Calculated properties

Zr2FeNiSb2 [R3m, No. 160], at T = 600 K
functional: DFT-r2SCAN
lattice thermal conductivity κ_L in the a direction: 7.7 W/m-K
lattice thermal conductivity κ_l in the b direction: 7.7 W/m-K
lattice thermal conductivity along the c axis: 7.9 W/m-K

Gd2OSeF2 [P6_3/m, No. 176], at T = 300 K
functional: DFT-r2SCAN
lattice component of thermal conductivity (κ_l): 3.3 W/m-K
phonon thermal conductivity of the isotopically pure crystal: 3.4 W/m-K
lattice contribution to the thermal conductivity with 100 nm grains: 2.4 W/m-K
lattice thermal diffusivity: 1.5 mm²/s
isochoric heat capacity per unit volume: 2.21 MJ/(m³ K)
anharmonic phonon line width in % of frequency (heat-capacity-weighted average): 1.9